Simulation summary

Compound  Symmetry  Theory  Result
intermetallic Ta2Nb3W  Cmmm, no. 65  r2SCAN meta-GGA  convex hull distance ΔE_hull 34 meV/atom; cohesive energy per atom 7.20 eV atom⁻¹; DOS(EF) 1.16 per eV per atom; bare linear specific-heat coefficient γb 16.44 mJ/(mol K²); mass per unit volume 12.95 g/cm^3; spin-orbit-corrected formation energy per atom -0.002 eV atom⁻¹
MgHg4Se5  P3m1  r2SCAN+rVV10  convex hull distance ΔE_hull 33 meV/atom; cohesive energy per atom 2.29 eV atom⁻¹; DOS(EF) 0.006 per eV per atom; bare linear specific-heat coefficient γb 0.13 mJ/(mol K²); mass per unit volume 7.13 g/cm^3; spin-orbit-corrected formation energy per atom -0.474 eV atom⁻¹
intermetallic AgZn4Al  C2/c, no. 15  r2SCAN meta-GGA  convex hull distance ΔE_hull 50 meV/atom; cohesive energy per atom 2.04 eV atom⁻¹; DOS(EF) 0.21 per eV per atom; bare linear specific-heat coefficient γb 2.94 mJ/(mol K²); mass per unit volume 7.12 g/cm^3
intermetallic Ag5Au5Sn2  C2/m, no. 12  r2SCAN meta-GGA  convex hull distance ΔE_hull 52 meV/atom; cohesive energy per atom 3.20 eV atom⁻¹; DOS(EF) 0.29 per eV per atom; bare linear specific-heat coefficient γb 8.2 mJ/(mol K²); mass per unit volume 13.27 g/cm^3; spin-orbit-corrected formation energy per atom -0.033 eV atom⁻¹